1. LaAgPoS (space group No. 166): r2SCAN+rVV10 shifted to the HSE06 gap calculated onset–gap separation (E$_{onset}$ − E$_{gap}$) 0.13 eV, lowest photon energy with direct absorption coefficient α$_{dir}$ ≥ 10 μm⁻¹ 2.44 eV, 589 nm absorption coefficient due to k-conserving transitions 2.2 per μm, ideal solar cell efficiency η (thickness L = 0.5 μm, direct absorption) 20.0 %
2. Rb$_2$ReI$_4$Br$_2$ (space group No. 12): r2SCAN+rVV10 shifted to the HSE06 gap calculated onset–gap separation (E$_{onset}$ − E$_{gap}$) 0.25 eV, lowest photon energy with direct absorption coefficient α$_{dir}$ ≥ 10 μm⁻¹ 2.60 eV, 589 nm absorption coefficient due to k-conserving transitions 0.00 per μm, ideal solar cell efficiency η (thickness L = 0.5 μm, direct absorption) 11.8 %